Calculated properties

compound & symmetry & case & method & hole mass (harmonic mean over directions) [m_e] \\
\hline
triclinic C$_{4}$H$_{4}$N$_{2}$O$_{3}$ & P$\bar{1}$, No. 2 & pressure: 1.5 GPa & r2SCAN+D3(BJ) & 3.301 \\
cubic NbRhSi & F$\bar{4}$3m, No. 216 & - & LMBJ & 0.391 \\